[r2SCAN+rVV10] K2PbPuTe4 (space group P2/m): density-of-states mass of conduction electrons = 13 m0, conduction-band effective DOS at 300 K = 1.2e+21 per cm³, E(next same-spin CB) − E(lowest CB) = 0.00 eV, effective mass of holes = 1.2 m0, density-of-states mass md* for holes = 2.6 m0, NV (300 K) = 1e+20 per cm³
[DFT-r2SCAN] rhombohedral Ca₂Pt₃Sn (space group #166): unit-cell edge length a = 5.658 Å, lattice parameter c = 12.93 Å, density ρ = 10.90 g/cm^3, mean nearest-neighbour distance = 2.857 Å